Task: estimate the r2SCAN result for CaLaAl₂Si₂ in P-3m1.
Answer: electric field gradient (EFG) V_zz at silicon nuclei 0.21 ×10²¹ V/m² and Si quadrupolar asymmetry parameter η_Q 0.00

Q: What does r²SCAN+rVV10 give for BiCuP2Se6 in P-31c?
A: The electric field gradient (EFG) V_zz at bismuth nuclei is 1.41 ×10²¹ V/m², the Bi quadrupolar asymmetry parameter η_Q is 0.00, the magnitude of C_Q(Bi) is 14.4 MHz, the highest NQR transition frequency for Bi is 2.40 MHz, the electric field gradient (EFG) V_zz at copper nuclei is -0.83 ×10²¹ V/m² and the Cu quadrupolar asymmetry parameter η_Q is 0.00.

Task: estimate the r2SCAN result for YSc₂Zn₉ in R-3m.
Answer: electric field gradient (EFG) V_zz at yttrium nuclei 0.65 ×10²¹ V/m², Y quadrupolar asymmetry parameter η_Q 0.00, electric field gradient (EFG) V_zz at scandium nuclei 0.18 ×10²¹ V/m², Sc quadrupolar asymmetry parameter η_Q 0.00, magnitude of C_Q(Sc) 0.931 MHz and highest NQR transition frequency for Sc 0.199 MHz

Q: What does r2SCAN give for InTi₃S₆ in R-3?
A: The electric field gradient (EFG) V_zz at indium nuclei is -4.89 ×10²¹ V/m², the In quadrupolar asymmetry parameter η_Q is 0.00, the magnitude of C_Q(In) is 91.4 MHz, the highest NQR transition frequency for In is 15.2 MHz, the electric field gradient (EFG) V_zz at sulfur nuclei is 1.12 ×10²¹ V/m² and the S quadrupolar asymmetry parameter η_Q is 0.17.

Task: estimate the r²SCAN+U result for BaCuCr₂O₈ in P-1.
Answer: electric field gradient (EFG) V_zz at barium nuclei 3.41 ×10²¹ V/m², Ba quadrupolar asymmetry parameter η_Q 0.83, magnitude of C_Q(Ba) 19.4 MHz, highest NQR transition frequency for Ba 10.8 MHz, electric field gradient (EFG) V_zz at copper nuclei -20.5 ×10²¹ V/m² and Cu quadrupolar asymmetry parameter η_Q 0.03

Q: What does r²SCAN+rVV10 give for CsLaMnTe₃ in Cmcm?
A: The electric field gradient (EFG) V_zz at cesium nuclei is 1.75 ×10²¹ V/m², the Cs quadrupolar asymmetry parameter η_Q is 0.69, the magnitude of C_Q(Cs) is 0.145 MHz, the highest NQR transition frequency for Cs is 0.029 MHz, the electric field gradient (EFG) V_zz at lanthanum nuclei is 4.24 ×10²¹ V/m² and the La quadrupolar asymmetry parameter η_Q is 0.10.

Task: estimate the r2SCAN result for V₄GeC₂ in Cmcm.
Answer: electric field gradient (EFG) V_zz at germanium nuclei 1.87 ×10²¹ V/m², Ge quadrupolar asymmetry parameter η_Q 0.98, magnitude of C_Q(Ge) 8.85 MHz, highest NQR transition frequency for Ge 1.36 MHz, electric field gradient (EFG) V_zz at carbon nuclei -0.63 ×10²¹ V/m² and C quadrupolar asymmetry parameter η_Q 0.40

Q: What does r2SCAN give for LaRu₂Ga₂C in P4/mmm?
A: The electric field gradient (EFG) V_zz at lanthanum nuclei is -8.48 ×10²¹ V/m², the La quadrupolar asymmetry parameter η_Q is 0.00, the magnitude of C_Q(La) is 42.3 MHz, the highest NQR transition frequency for La is 9.05 MHz, the electric field gradient (EFG) V_zz at ruthenium nuclei is 4.16 ×10²¹ V/m² and the Ru quadrupolar asymmetry parameter η_Q is 0.04.

Task: estimate the r²SCAN+rVV10 result for C3H12GaP in P21/m.
Answer: electric field gradient (EFG) V_zz at gallium nuclei 12.0 ×10²¹ V/m², Ga quadrupolar asymmetry parameter η_Q 0.11, magnitude of C_Q(Ga) 49.4 MHz, highest NQR transition frequency for Ga 24.8 MHz, electric field gradient (EFG) V_zz at phosphorus nuclei -6.95 ×10²¹ V/m² and P quadrupolar asymmetry parameter η_Q 0.00

Task: estimate the r2SCAN result for Y₃AsO₇ in Cmcm.
Answer: electric field gradient (EFG) V_zz at arsenic nuclei 10.6 ×10²¹ V/m², As quadrupolar asymmetry parameter η_Q 0.09, magnitude of C_Q(As) 79.7 MHz and highest NQR transition frequency for As 39.9 MHz

Task: estimate the r2SCAN result for TiRhPtSn in I-4m2.
Answer: electric field gradient (EFG) V_zz at tin nuclei 8.75 ×10²¹ V/m² and Sn quadrupolar asymmetry parameter η_Q 0.00

Task: estimate the r2SCAN result for VWIr6 in P-6m2.
Answer: electric field gradient (EFG) V_zz at vanadium nuclei -1.61 ×10²¹ V/m², V quadrupolar asymmetry parameter η_Q 0.00, magnitude of C_Q(V) 2.02 MHz, highest NQR transition frequency for V 0.433 MHz, electric field gradient (EFG) V_zz at tungsten nuclei -6.98 ×10²¹ V/m² and W quadrupolar asymmetry parameter η_Q 0.00

Q: What does r2SCAN give for Ni₇Zn₆Ge₂ in Fd-3m?
A: The electric field gradient (EFG) V_zz at germanium nuclei is 9.52 ×10²¹ V/m², the Ge quadrupolar asymmetry parameter η_Q is 0.00, the magnitude of C_Q(Ge) is 45.1 MHz and the highest NQR transition frequency for Ge is 7.52 MHz.

Task: estimate the r²SCAN+rVV10 result for Hg3PI3 in Pm.
Answer: electric field gradient (EFG) V_zz at phosphorus nuclei 1.47 ×10²¹ V/m² and P quadrupolar asymmetry parameter η_Q 0.07

Q: What does r2SCAN give for NbV₂Ga₄ in I4/mmm?
A: The electric field gradient (EFG) V_zz at niobium nuclei is 6.42 ×10²¹ V/m², the Nb quadrupolar asymmetry parameter η_Q is 0.00, the magnitude of C_Q(Nb) is 49.7 MHz, the highest NQR transition frequency for Nb is 8.28 MHz, the electric field gradient (EFG) V_zz at vanadium nuclei is -3.73 ×10²¹ V/m² and the V quadrupolar asymmetry parameter η_Q is 0.00.

Q: What does r2SCAN give for MgAlO(PO₄) in P2₁/c?
A: The electric field gradient (EFG) V_zz at magnesium nuclei is 0.67 ×10²¹ V/m², the Mg quadrupolar asymmetry parameter η_Q is 0.17, the magnitude of C_Q(Mg) is 3.21 MHz, the highest NQR transition frequency for Mg is 0.958 MHz, the electric field gradient (EFG) V_zz at aluminum nuclei is 1.60 ×10²¹ V/m² and the Al quadrupolar asymmetry parameter η_Q is 0.28.

Task: estimate the r2SCAN result for TiCo₂Ga₅ in I4/mmm.
Answer: electric field gradient (EFG) V_zz at titanium nuclei 0.20 ×10²¹ V/m², Ti quadrupolar asymmetry parameter η_Q 0.00, magnitude of C_Q(Ti) 1.17 MHz, highest NQR transition frequency for Ti 0.251 MHz, electric field gradient (EFG) V_zz at cobalt nuclei -0.60 ×10²¹ V/m² and Co quadrupolar asymmetry parameter η_Q 0.00

Task: estimate the r2SCAN result for Hf₄SiC₂ in Cmcm.
Answer: electric field gradient (EFG) V_zz at silicon nuclei -1.01 ×10²¹ V/m², Si quadrupolar asymmetry parameter η_Q 0.54, electric field gradient (EFG) V_zz at carbon nuclei -0.62 ×10²¹ V/m² and C quadrupolar asymmetry parameter η_Q 0.10

Task: estimate the r²SCAN+rVV10 result for Ba₃In₂Te₆ in C2/c.
Answer: electric field gradient (EFG) V_zz at indium nuclei 7.75 ×10²¹ V/m², In quadrupolar asymmetry parameter η_Q 0.85, magnitude of C_Q(In) 145 MHz and highest NQR transition frequency for In 22.6 MHz

Q: What does r2SCAN give for Mg₂RuGe in P6₃/mmc?
A: The electric field gradient (EFG) V_zz at magnesium nuclei is -0.48 ×10²¹ V/m², the Mg quadrupolar asymmetry parameter η_Q is 0.00, the magnitude of C_Q(Mg) is 2.30 MHz, the highest NQR transition frequency for Mg is 0.690 MHz, the electric field gradient (EFG) V_zz at ruthenium nuclei is -3.94 ×10²¹ V/m² and the Ru quadrupolar asymmetry parameter η_Q is 0.00.

Q: What does r²SCAN+U give for Ba₃Mn₂O₆ in I4/mmm?
A: The electric field gradient (EFG) V_zz at manganese nuclei is -3.31 ×10²¹ V/m², the Mn quadrupolar asymmetry parameter η_Q is 0.00, the magnitude of C_Q(Mn) is 26.4 MHz and the highest NQR transition frequency for Mn is 7.92 MHz.

Q: What does r2SCAN give for BaSr₂RuO₆ in P2₁/c?
A: The electric field gradient (EFG) V_zz at barium nuclei is -14.6 ×10²¹ V/m², the Ba quadrupolar asymmetry parameter η_Q is 0.40, the magnitude of C_Q(Ba) is 83.4 MHz, the highest NQR transition frequency for Ba is 42.8 MHz, the electric field gradient (EFG) V_zz at strontium nuclei is -6.00 ×10²¹ V/m² and the Sr quadrupolar asymmetry parameter η_Q is 0.90.

Task: estimate the r2SCAN result for LaIr₂Al₉ in I4₁/amd.
Answer: electric field gradient (EFG) V_zz at lanthanum nuclei -3.64 ×10²¹ V/m², La quadrupolar asymmetry parameter η_Q 0.00, magnitude of C_Q(La) 18.2 MHz and highest NQR transition frequency for La 3.89 MHz

Q: What does r2SCAN give for RaSrAl₄O₈ in Imm2?
A: The electric field gradient (EFG) V_zz at radium nuclei is -24.4 ×10²¹ V/m², the Ra quadrupolar asymmetry parameter η_Q is 0.50, the electric field gradient (EFG) V_zz at strontium nuclei is -5.02 ×10²¹ V/m², the Sr quadrupolar asymmetry parameter η_Q is 0.76, the magnitude of C_Q(Sr) is 37.0 MHz and the highest NQR transition frequency for Sr is 5.87 MHz.

Task: estimate the r2SCAN result for Fr₂Th(AsO₄)₂ in I4₁/amd.
Answer: electric field gradient (EFG) V_zz at francium nuclei 45.3 ×10²¹ V/m², Fr quadrupolar asymmetry parameter η_Q 0.80, electric field gradient (EFG) V_zz at thorium nuclei -1.91 ×10²¹ V/m², Th quadrupolar asymmetry parameter η_Q 0.00, magnitude of C_Q(Th) 143 MHz and highest NQR transition frequency for Th 43.0 MHz

Q: What does r²SCAN+rVV10 give for HgRuBr₆ in C2/m?
A: The electric field gradient (EFG) V_zz at ruthenium nuclei is 11.7 ×10²¹ V/m², the Ru quadrupolar asymmetry parameter η_Q is 0.04, the magnitude of C_Q(Ru) is 130 MHz and the highest NQR transition frequency for Ru is 39.1 MHz.

Task: estimate the r²SCAN+rVV10 result for La₃Ag₃Sb₄ in I-43d.
Answer: electric field gradient (EFG) V_zz at antimony nuclei -17.5 ×10²¹ V/m², Sb quadrupolar asymmetry parameter η_Q 0.00, magnitude of C_Q(Sb) 230 MHz and highest NQR transition frequency for Sb 69.1 MHz

Q: What does r2SCAN give for TiFe₃C in Pm-3m?
A: The electric field gradient (EFG) V_zz at carbon nuclei is 0.01 ×10²¹ V/m².

Task: estimate the r2SCAN result for Ca₈PtSn₂ in C2/m.
Answer: electric field gradient (EFG) V_zz at tin nuclei 6.50 ×10²¹ V/m² and Sn quadrupolar asymmetry parameter η_Q 0.91

Task: estimate the r2SCAN result for Zn4Ga9Al11 in Cmmm.
Answer: electric field gradient (EFG) V_zz at zinc nuclei -1.73 ×10²¹ V/m², Zn quadrupolar asymmetry parameter η_Q 0.52, magnitude of C_Q(Zn) 5.11 MHz and highest NQR transition frequency for Zn 1.46 MHz

Q: What does r²SCAN+U give for NaMgCrF₆ in P-31c?
A: The electric field gradient (EFG) V_zz at sodium nuclei is -0.113 ×10²¹ V/m², the Na quadrupolar asymmetry parameter η_Q is 0.00, the magnitude of C_Q(Na) is 0.283 MHz, the highest NQR transition frequency for Na is 0.141 MHz, the electric field gradient (EFG) V_zz at magnesium nuclei is 0.71 ×10²¹ V/m² and the Mg quadrupolar asymmetry parameter η_Q is 0.00.

Task: estimate the r2SCAN result for Ni3P in I-4.
Answer: electric field gradient (EFG) V_zz at phosphorus nuclei -0.92 ×10²¹ V/m² and P quadrupolar asymmetry parameter η_Q 0.73